Crystal  Symmetry  Method  Result
Hf₃O₃N₂  Cm  r2SCAN  largest linear electro-optic coefficient 2.10 pm/V; maximum electro-optic figure of merit n³r 24.3 pm/V; highest n³r normalized by the relative permittivity in the field direction 1.39 pm/V
Hf₃SnO₈  P2  r2SCAN  largest linear electro-optic coefficient 1.49 pm/V; maximum electro-optic figure of merit n³r 12.7 pm/V; highest n³r normalized by the relative permittivity in the field direction 0.77 pm/V
ordered ZnSe₀.₂₅S₀.₇₅  P-43m  r2SCAN  largest linear electro-optic coefficient 2.23 pm/V; maximum electro-optic figure of merit n³r 30.1 pm/V; highest n³r normalized by the relative permittivity in the field direction 3.42 pm/V; refractive index (RI) 2.38
Cu₂GaBSe₄  I-4  r2SCAN  largest linear electro-optic coefficient 3.15 pm/V; maximum electro-optic figure of merit n³r 85.3 pm/V; highest n³r normalized by the relative permittivity in the field direction 7.83 pm/V
TiP₂S₆  Fdd2  r2SCAN  largest linear electro-optic coefficient 9.55 pm/V; maximum electro-optic figure of merit n³r 158 pm/V; highest n³r normalized by the relative permittivity in the field direction 12.6 pm/V
SiTe  Cm  r²SCAN and r²SCAN+rVV10  largest linear electro-optic coefficient 64.8 pm/V; maximum electro-optic figure of merit n³r 2811 pm/V; highest n³r normalized by the relative permittivity in the field direction 174 pm/V
SrAlSi₅O₂N₇  P1  r2SCAN  largest linear electro-optic coefficient 4.66 pm/V; maximum electro-optic figure of merit n³r 31.3 pm/V; highest n³r normalized by the relative permittivity in the field direction 2.21 pm/V
Ag2BeGeS4  I-4  r2SCAN  largest linear electro-optic coefficient 4.21 pm/V; maximum electro-optic figure of merit n³r 69.0 pm/V; highest n³r normalized by the relative permittivity in the field direction 7.59 pm/V
Al₄SiC₄  P6₃mc  r2SCAN  largest linear electro-optic coefficient 1.02 pm/V; maximum electro-optic figure of merit n³r 22.0 pm/V; highest n³r normalized by the relative permittivity in the field direction 1.36 pm/V
Rb₃BiO₃  P2₁3  r2SCAN  largest linear electro-optic coefficient 0.09 pm/V; maximum electro-optic figure of merit n³r 0.49 pm/V; highest n³r normalized by the relative permittivity in the field direction 0.07 pm/V; refractive index (RI) 1.751
cesium molybdenyl iodate (CsMoO₃(IO₃))  Pna2₁  r2SCAN  largest linear electro-optic coefficient 35.1 pm/V; maximum electro-optic figure of merit n³r 273 pm/V; highest n³r normalized by the relative permittivity in the field direction 14.4 pm/V
Aurivillius-phase strontium bismuth niobate  Cmc2₁  r2SCAN  largest linear electro-optic coefficient 24.7 pm/V; maximum electro-optic figure of merit n³r 313 pm/V; highest n³r normalized by the relative permittivity in the field direction 6.23 pm/V
AgCu₂PS₄  I-42m  r2SCAN  largest linear electro-optic coefficient 2.54 pm/V; maximum electro-optic figure of merit n³r 57.6 pm/V; highest n³r normalized by the relative permittivity in the field direction 5.77 pm/V
indium(III) telluride (In₂Te₃)  I4₁md  r²SCAN and r²SCAN+rVV10  largest linear electro-optic coefficient 2.44 pm/V; maximum electro-optic figure of merit n³r 37.9 pm/V; highest n³r normalized by the relative permittivity in the field direction 4.66 pm/V
ordered GeSe₁.₅S₀.₅  Cm  r²SCAN and r²SCAN+rVV10  largest linear electro-optic coefficient 1.12 pm/V; maximum electro-optic figure of merit n³r 9.99 pm/V; highest n³r normalized by the relative permittivity in the field direction 2.10 pm/V
ZnHfN₂  I-42d  r2SCAN  largest linear electro-optic coefficient 3.76 pm/V; maximum electro-optic figure of merit n³r 58.8 pm/V; highest n³r normalized by the relative permittivity in the field direction 5.16 pm/V
Ba2YInSe5  Cmc21  r²SCAN and r²SCAN+rVV10  largest linear electro-optic coefficient 2.83 pm/V; maximum electro-optic figure of merit n³r 44.2 pm/V; highest n³r normalized by the relative permittivity in the field direction 3.39 pm/V
W₂MoSe₆  P-6m2  r²SCAN and r²SCAN+rVV10  largest linear electro-optic coefficient 0.27 pm/V; maximum electro-optic figure of merit n³r 14.8 pm/V; highest n³r normalized by the relative permittivity in the field direction 1.04 pm/V
weberite-type Dy₃TaO₇  C222₁  r2SCAN  largest linear electro-optic coefficient 0.70 pm/V; maximum electro-optic figure of merit n³r 6.00 pm/V; highest n³r normalized by the relative permittivity in the field direction 0.27 pm/V
cubic sodium selenoantimonate  I-43m  r²SCAN and r²SCAN+rVV10  largest linear electro-optic coefficient 6.10 pm/V; maximum electro-optic figure of merit n³r 77.7 pm/V; highest n³r normalized by the relative permittivity in the field direction 5.99 pm/V; refractive index (RI) 2.334
La2Bi4O9  C2  r2SCAN  largest linear electro-optic coefficient 8.14 pm/V; maximum electro-optic figure of merit n³r 107 pm/V; highest n³r normalized by the relative permittivity in the field direction 3.46 pm/V
SeS  C2  r²SCAN and r²SCAN+rVV10  largest linear electro-optic coefficient 6.79 pm/V; maximum electro-optic figure of merit n³r 96.7 pm/V; highest n³r normalized by the relative permittivity in the field direction 16.6 pm/V
tetragonal spinel lithium zinc niobate  -  r2SCAN  largest linear electro-optic coefficient 0.46 pm/V; maximum electro-optic figure of merit n³r 4.00 pm/V; highest n³r normalized by the relative permittivity in the field direction 0.28 pm/V
wurtzite MgSe  P63mc  r²SCAN and r²SCAN+rVV10  largest linear electro-optic coefficient 1.02 pm/V; maximum electro-optic figure of merit n³r 9.11 pm/V; highest n³r normalized by the relative permittivity in the field direction 1.30 pm/V
Cu2CdSiTe2S2  C2  r2SCAN  largest linear electro-optic coefficient 5.43 pm/V; maximum electro-optic figure of merit n³r 145 pm/V; highest n³r normalized by the relative permittivity in the field direction 12.6 pm/V
BeGeAsP  Cc  r2SCAN  largest linear electro-optic coefficient 1.52 pm/V; maximum electro-optic figure of merit n³r 52.2 pm/V; highest n³r normalized by the relative permittivity in the field direction 4.51 pm/V